Calculated properties

Calculations on La$_{3}$V$_{2}$N$_{6}$ (I4/mmm, #139) with r2SCAN yield a specific heat at 300 K of 0.372 J/(g K) and an electrons part of heat capacity of 2 J/(mol K).
With PBEsol+DMFT, we obtain for Ca2Co4B4ON (Cmmm) (+1.2% uniaxial strain along [100]) an electronic heat capacity coefficient γ of 23.78 mJ/(mol K²).
Calculations on ScZrRhIr (F-43m, #216) with r2SCAN yield an energy above hull of 34 meV/atom, a cohesive energy of 6.57 eV/atom, a states at Fermi level of 0.62 per eV per atom, an unenhanced Sommerfeld coefficient of 5.88 mJ/(mol K²), a density of 10.4 g/cm³ and a formation energy with spin-orbit coupling of -0.992 eV/atom.
Calculations on Ni$_{2}$FeSe$_{4}$ (C2/m, #12) with r2SCAN yield a vibrational entropy (50 K) of 23.8 J/(mol K), a vibrational entropy (100 K) of 84.0 J/(mol K), a vibrational entropy (200 K) of 181.3 J/(mol K), a vibrational entropy (298 K) of 245.7 J/(mol K), a vibrational entropy (600 K) of 364.7 J/(mol K) and a vibrational entropy (1000 K) of 452.9 J/(mol K).
With r2SCAN, we obtain for Sr$_{2}$Cu$_{2}$Al (C2/c, #15) an energy above hull of 70 meV/atom, a cohesive energy of 3.13 eV/atom, a states at Fermi level of 0.59 per eV per atom, an unenhanced Sommerfeld coefficient of 6.90 mJ/(mol K²) and a density of 4.39 g/cm³.
With r²SCAN, harmonic, we obtain for La$_{3}$Ta$_{2}$N$_{6}$ (I4/mmm, #139) a ratio of the lowest phonon gap's upper edge to its lower (1 if there is no gap) by r2SCAN of 1.05, a zero-point energy by r2SCAN of 56.3 meV per atom and a vibrational entropy at 298 K by r2SCAN of 272 J/(mol K).
Calculations on ordered Hf$_{0.5}$Ti$_{0.5}$SeTe (P3m1, #156) ((0001) biaxial strain, ε = +1%) with PBEsol+DMFT yield an electronic heat capacity coefficient γ of 1.971 mJ/(mol K²).
With r²SCAN+rVV10, we obtain for Rb$_{2}$Hg$_{2}$PdBr$_{8}$ (C2/m, #12) an isochoric heat capacity (50 K) of 198 J/(mol K), an isochoric heat capacity (100 K) of 269 J/(mol K), an isochoric heat capacity (200 K) of 307 J/(mol K), an isochoric heat capacity (298 K) of 316 J/(mol K), an isochoric heat capacity (600 K) of 322 J/(mol K) and an isochoric heat capacity (1000 K) of 324 J/(mol K).
With r2SCAN, we obtain for ordered Ta$_{0.5}$Nb$_{0.5}$Mo (P4/mmm, #123) an energy above hull of 2 meV/atom, a cohesive energy of 6.58 eV/atom, a states at Fermi level of 0.55 per eV per atom, an unenhanced Sommerfeld coefficient of 2.60 mJ/(mol K²), a density of 11.61 g/cm³ and a formation energy with spin-orbit coupling of -0.168 eV/atom.
With r2SCAN, we obtain for ordered Sr$_{0.25}$Ca$_{0.75}$Ni$_{2}$ (R3m, #160) an energy above hull of 47 meV/atom, a cohesive energy of 3.83 eV/atom, a states at Fermi level of 0.78 per eV per atom, an unenhanced Sommerfeld coefficient of 5.49 mJ/(mol K²) and a density of 6.07 g/cm³.
Calculations on Cu$_{2}$CdO$_{4}$ (I4$_{1}$/a, #88) with r2SCAN yield a vibrational entropy (50 K) of 8.4 J/(mol K), a vibrational entropy (100 K) of 34.3 J/(mol K), a vibrational entropy (200 K) of 88.9 J/(mol K), a vibrational entropy (298 K) of 136.5 J/(mol K), a vibrational entropy (600 K) of 241.5 J/(mol K) and a vibrational entropy (1000 K) of 326.2 J/(mol K).
Calculations on 1T''-VTe$_{2}$ (shear strain of +5.4% between the [100] and [010] directions) with PBEsol+DMFT yield an electronic heat capacity coefficient γ of 9.558 mJ/(mol K²).
With r2SCAN, we obtain for MgNbPd6 (P4/mmm) an energy above hull of 0.0 meV/atom, a cohesive energy of 4.61 eV/atom, a states at Fermi level of 0.36 per eV per atom, an unenhanced Sommerfeld coefficient of 6.80 mJ/(mol K²) and a density of 10.31 g/cm³.
Calculations on CaRu$_{4}$B$_{4}$ (P4$_{2}$/n, #86) with r2SCAN yield an energy above hull of 18 meV/atom, a cohesive energy of 6.19 eV/atom, a states at Fermi level of 0.81 per eV per atom, an unenhanced Sommerfeld coefficient of 17.10 mJ/(mol K²) and a density of 7.30 g/cm³.
Calculations on Ga$_{4}$BiAs$_{3}$ (Amm2, #38) with r²SCAN+rVV10 yield a volume at 300 K of 24.80 Å³/atom, a density at 300 K of 5.96 g/cm³, a static bulk modulus of 64 GPa, a bulk modulus at 0 K of 63 GPa, a bulk modulus at 300 K of 62 GPa and a heat capacity at constant pressure at 300 K of 188.8 J/(mol K).
Calculations on Na$_{3}$HgF$_{6}$ (R3, #146) with r2SCAN yield an energy above hull of 49 meV/atom, a cohesive energy of 3.17 eV/atom, a states at Fermi level of 0.87 per eV per atom, an unenhanced Sommerfeld coefficient of 20.6 mJ/(mol K²), a density of 4.47 g/cm³ and a formation energy with spin-orbit coupling of -2.280 eV/atom.
With r2SCAN, we obtain for brownmillerite-type Ca$_{2}$Al$_{2}$O$_{5}$ a density at 300 K of 3.45 g/cm³, a static bulk modulus of 155 GPa, a bulk modulus at 0 K of 150 GPa, a bulk modulus at 300 K of 147 GPa, a heat capacity at constant pressure at 300 K of 166.5 J/(mol K) and a specific heat at 300 K of 0.778 J/(g K). As measured, it has a density of 3.481 g/cm³ (X-ray density).
With PBEsol+DMFT, we obtain for RuCo2Ni (Cm) (at 8 GPa) an electronic heat capacity coefficient γ of 31.340 mJ/(mol K²).
Calculations on Ag$_{2}$SiSe$_{3}$ (Cmc2$_{1}$, #36) (temperature: 300) with PET-OMAD, anharmonic (SCPH), at 300 K, on a structure that the potential relaxed and DFT didn't yield a volume at 300 K by SCPH in a learned potential of 24.02 Å³ per atom and a vibrational entropy at 300 K by SCPH in a learned potential of 246.6 J/(mol K).
With r2SCAN, we obtain for La$_{2}$NS (R-3m, #166) an energy above hull of 5 meV/atom, a cohesive energy of 5.89 eV/atom, a states at Fermi level of 0.40 per eV per atom, an unenhanced Sommerfeld coefficient of 3.72 mJ/(mol K²) and a density of 6.15 g/cm³.
With r2SCAN, we obtain for Pd$_{3}$GaSn (P2$_{1}$/m, #11) an energy above hull of 80 meV/atom, a cohesive energy of 4.19 eV/atom, a states at Fermi level of 0.28 per eV per atom, an unenhanced Sommerfeld coefficient of 3.35 mJ/(mol K²), a density of 10.32 g/cm³ and a formation energy with spin-orbit coupling of -0.503 eV/atom.
With r²SCAN+U, we obtain for BaLaCoO$_{4}$ (Cm, #8) an energy above hull of 54 meV/atom, a states at Fermi level of 0.12 per eV per atom, an unenhanced Sommerfeld coefficient of 1.96 mJ/(mol K²) and a density of 6.74 g/cm³.
Calculations on Sc$_{2}$Sb (P4/nmm, #129) with r2SCAN yield an energy above hull of 0.0 meV/atom, a cohesive energy of 4.43 eV/atom, a states at Fermi level of 0.62 per eV per atom, an unenhanced Sommerfeld coefficient of 4.41 mJ/(mol K²), a density of 5.04 g/cm³ and a formation energy with spin-orbit coupling of -0.898 eV/atom.
With PET-OMAD-S (machine-learned potential), we obtain for CaIn$_{3}$Pd$_{4}$ (Im-3m, #229) a mean linear thermal expansion coefficient at 300 K of 18.01 10⁻⁶/K, a mean Grüneisen parameter at 300 K of 2.634, a heat capacity at constant pressure at 300 K of 201.60 J/(mol K) and an entropy at 298.15 K of 336.72 J/(mol K).